Calculated properties

formula  symmetry  method  remark  result
trigonal Al3 Au2 Cu1  P-3m1, trigonal  MACE-MPA-0 (machine-learned potential)  -  unit cell volume 94.05 Å³; number of formula units Z 1
TaNbFe4Al2  R-3m  GGA-PBE  -  unit cell volume (hexagonal axes, 24 atoms) 309.1 Å³
PdIn  Pm-3m  MACE-MPA-0 (machine-learned potential)  -  unit cell volume 35.67 Å³; number of formula units Z 1
CrNi5  P4/mmm  r²SCAN  -  unit cell volume (6 atoms) 63.72 Å³
rhombohedral CNH6F  R3m, rhombohedral  PET-OMat-S+D3(BJ) (machine-learned potential)  -  unit cell volume (hexagonal axes, 27 atoms) 221.9 Å³
FePd2Pt  Fmmm  r²SCAN  -  unit cell volume (16 atoms) 232.0 Å³
MnPdPt3Zn3  Pmmm  GGA-PBEsol  -  unit cell volume (Z = 1) 111.9 Å³; volume per atom 13.99 Å³
In6AsSb5  P3m1  GGA-PBEsol  -  unit cell volume 402.9 Å³; number of atoms in the cell 12
orthorhombic Co4 Ni1 Zn1  Amm2, orthorhombic  r²SCAN  -  unit cell volume (Z = 2) 132.7 Å³
rhombohedral Mo3 Sb2 V3  R32, rhombohedral  r²SCAN  -  unit cell volume (hexagonal axes) 373.4 Å³; number of atoms in the cell 24; volume per atom 15.56 Å³
hexagonal Ge1 Sn1  P63mc, hexagonal  DFT-LDA  -  unit cell volume 111.0 Å³; number of formula units Z 2
orthorhombic Co1 Cu1 Fe2  Pmmm, orthorhombic  SevenNet-l3i5 (machine-learned potential)  -  unit cell volume 47.55 Å³; number of formula units Z 1; volume per atom 11.89 Å³
rhombohedral Al3 Ba3 Ge2 Si1  R32, rhombohedral  SevenNet-0 (machine-learned potential)  -  unit cell volume (hexagonal axes) 772.9 Å³; number of formula units Z 3
tetragonal Cu2 Ga1 Sc1  P4/mmm, tetragonal  SCAN  -  unit cell volume 59.45 Å³; number of formula units Z 1
monoclinic Ge1 Sn3 W2  Cm, monoclinic  PET-MAD-S 1.6 (machine-learned potential)  -  unit cell volume (12 atoms) 219.0 Å³
ZrCo3Ge2Si2  Pm  GGA-PBEsol  -  unit cell volume 107.5 Å³; number of atoms in the cell 8
hexagonal Se1 Te1 Ti1  P-6m2, hexagonal  optB88-vdW  -  unit cell volume 154.8 Å³; number of atoms in the cell 6; volume per atom 25.80 Å³
monoclinic B8 Fe1 Zn1  C2/m, monoclinic  GGA-PBEsol  -  unit cell volume (Z = 2) 157.5 Å³
Ni3(BO3)2  Pnnm  HSE  -  unit cell volume 200.2 Å³; number of formula units Z 2
orthorhombic Co1 Ge6 Ni2  Immm, orthorhombic  MACE-MPA-0 (machine-learned potential)  -  unit cell volume (18 atoms) 283.0 Å³
Ca3AuN  Pm-3m  GGA-PBEsol  -  unit cell volume (5 atoms) 108.3 Å³
trigonal Ag1 Sc1 Se2  P-3m1, trigonal  r2SCAN+rVV10  -  unit cell volume 85.68 Å³; number of formula units Z 1; volume per atom 21.42 Å³
trigonal Au3 Cl6 Sc1  P312, trigonal  r2SCAN+rVV10  -  unit cell volume (10 atoms) 236.9 Å³
monoclinic Rb2 Te5  C2/m, monoclinic  r2SCAN+rVV10  -  unit cell volume (Z = 2) 544.0 Å³
BaSr3S4  P4/mmm  AM05  -  unit cell volume (8 atoms) 228.6 Å³
monoclinic Al1 As1 In3 N3  Pm, monoclinic  rev-vdW-DF2  -  unit cell volume (Z = 1) 135.2 Å³; volume per atom 16.90 Å³
bcc vanadium  -  TM  -  unit cell volume 26.80 Å³; number of atoms in the cell 2
tetragonal Al2 Ga1 In2 N5  I-4m2, tetragonal  OFR2  -  unit cell volume 250.7 Å³; number of atoms in the cell 20; volume per atom 12.53 Å³
monoclinic As1 In3 S3  Cm, monoclinic  GGA-PBEsol  -  unit cell volume (Z = 2) 385.1 Å³; volume per atom 27.50 Å³
monoclinic Ag1 Au1 Se2  C2/m, monoclinic  HISS  doubtful: it relaxed to a cell whose proportions differ from the given one's by over 8%  unit cell volume 196.0 Å³; number of formula units Z 2; volume per atom 24.50 Å³
hexagonal C3 Ga1 Nb2 Ti2  P63/mmc, hexagonal  r²SCAN  -  unit cell volume (Z = 2) 199.0 Å³; volume per atom 12.44 Å³
CsLiTiS3  Cmcm  r2SCAN+rVV10  -  unit cell volume (24 atoms) 566.2 Å³